Formula, Space group, Theory, Result, expt.
trigonal Al3B19N16, "P-3m1, No. 164", DFT-r2SCAN, density 2.21 g/cm³; energy above competing phases 78 meV/atom; cohesive energy 6.52 eV/atom; states at Fermi level 0.04 per eV per atom, -
rucklidgeite (PbBi2Te4), -, r2SCAN+rVV10, density 7.78 g/cm³, "density = 7.93 g/cm³ (trigonal, X-ray density)"